DFT results

| Formula | Space group | Functional | Result |
|---|---|---|---|
| CsSe4Tl | #8 | r2SCAN+rVV10 | distance to the convex hull 68 meV atom⁻¹; cohesive energy Ec 2.82 eV per atom; mass density 5.76 g/cm³; SOC-corrected formation energy -0.478 eV per atom |
| GaK3Sb4Sr3 | #186 | r2SCAN+rVV10 | distance to the convex hull 3 meV atom⁻¹; cohesive energy Ec 2.97 eV per atom; mass density 3.92 g/cm³; SOC-corrected formation energy -0.895 eV per atom |
| B2Ca2O6Zn | #12 | r²SCAN | distance to the convex hull 44 meV atom⁻¹; cohesive energy Ec 5.95 eV per atom; mass density 3.81 g/cm³ |
| Ag6Ba12Pt | #148 | r²SCAN | distance to the convex hull 54 meV atom⁻¹; cohesive energy Ec 2.73 eV per atom; mass density 4.73 g/cm³; SOC-corrected formation energy -0.229 eV per atom |